Simulation summary

zirconium tetrachloride (P2/c); DFT (LDA); conventional cell volume: 244.3 Å³; number of atoms in the cell: 10
tellurium dioxide (Fdd2); DFT (r2SCAN); cell volume (Z = 8): 383.4 Å³
YAl2Si2 (P-3m1); PET-OMat-S (machine-learned potential); unit cell volume: 100.7 Å³; number of atoms in the cell: 5
In5B2AsSb6 (R3m); DFT (r2SCAN); unit cell volume (hexagonal axes): 1230 Å³; number of formula units Z: 3
W2Ru3Os3 (P-3m1); DFT (PBEsol); unit cell volume: 225.6 Å³; number of atoms in the cell: 16
LaTiNbO6 (P-31c); DFT (r2SCAN); conventional cell volume (18 atoms): 243.2 Å³
HgZnSn2P4 (I-4); r²SCAN+rVV10; cell volume V: 378.9 Å³; number of formula units Z: 2
Cs2Zn2STe2 (C2/m); hybrid DFT (HSE06); conventional cell volume (14 atoms): 486.1 Å³; volume per atom: 34.72 Å³
LuCl3 (R-3c); r²SCAN0; conventional cell volume (hexagonal axes): 646.1 Å³; number of atoms in the cell: 24
In4PAsBiSb (Pm); PET-MAD-S 1.6 (machine-learned potential); unit cell volume (Z = 2): 505.3 Å³
monoclinic boron sulfide (P2_1/c); hybrid DFT (HSE06); conventional cell volume (Z = 8): 998.4 Å³
alpha-germanium nitride; DFT (PBEsol); unit cell volume: 349.1 Å³; number of atoms in the cell: 28
HfTeH2 (R3m); DFT (PBEsol); conventional cell volume (hexagonal axes): 159.7 Å³; number of formula units Z: 3
HfWGa4 (F-43m); HSE03; cell volume (Z = 4): 378.6 Å³
CsK2H6N3 (Cm); DFT (r2SCAN); unit cell volume (Z = 2): 371.1 Å³
GaScO3 (R3m); DFT (PBE); volume of the unit cell (hexagonal axes): 179.7 Å³; number of atoms in the cell: 15
LiZrCu2Au2 (Imm2); MACE-MPA-0 (machine-learned potential); conventional cell volume (Z = 2): 198.6 Å³; volume per atom: 16.55 Å³
MgCd2Te3 (I-4m2); PET-OMat-S (machine-learned potential); unit-cell volume (Z = 2): 428.6 Å³; volume per atom: 35.72 Å³
Ta2ZnAl (Amm2); DFT (r2SCAN); unit-cell volume: 129.7 Å³; number of formula units Z: 2; volume per atom: 16.21 Å³
Mg3MoO6 (R3); DFT (r2SCAN); unit-cell volume (hexagonal axes): 314.1 Å³; number of formula units Z: 3; volume per atom: 10.47 Å³
TiSnS4 (C2/m); PBE+D3(BJ); cell volume V: 245.4 Å³; number of formula units Z: 2
CaCr3O4 (Pm-3n); r²SCAN+U; unit-cell volume (Z = 2): 182.7 Å³; volume per atom: 11.42 Å³
zinc-blende SiGe (F-43m); DFT (PBEsol); unit cell volume (8 atoms): 169.7 Å³
P3-type NaVS2; DFT (PBEsol); unit cell volume (hexagonal axes, 12 atoms): 211.9 Å³
4H-tin disulfide (P6_3mc); MACE-MPA-0+D3(BJ) (machine-learned potential); conventional cell volume (6 atoms): 133.1 Å³
Na3U4O12 (R-3); r²SCAN+U; unit cell volume (hexagonal axes, 57 atoms): 849.9 Å³
ZrRu8 (I4/mmm); DFT (PBEsol); cell volume (Z = 2): 255.1 Å³
1T-hafnium ditelluride (P-3m1); AM05; cell volume: 89.64 Å³; number of atoms in the cell: 3
C14 HfAl2; PET-MAD-S 1.6 (machine-learned potential); unit cell volume: 203.6 Å³; number of atoms in the cell: 12
KAsS2 (P-3m1); hybrid DFT (HSE06); cell volume: 91.80 Å³; number of atoms in the cell: 4; volume per atom: 22.95 Å³
IrPt2PdSi4 (Pm); PET-OMAD-S (machine-learned potential); volume of the conventional unit cell (Z = 1): 116.6 Å³; volume per atom: 14.57 Å³
Tl2Cd3(CN2)4 (C2/m); DFT (r2SCAN); unit cell volume: 540.3 Å³; number of atoms in the cell: 34